Simulation summary

## MgSnVO3F3 (space group P21)
r2SCAN results
remark: the magnetic order is undecided
net spin moment: 0.22 μB per atom

## Mg2Pd4AuTe (space group R-3m)
r2SCAN results
Mg–Pd nearest-neighbor distance: 2.66 Å
Pd–Te nearest-neighbor distance: 2.75 Å
Pd–Au nearest-neighbor distance: 2.80 Å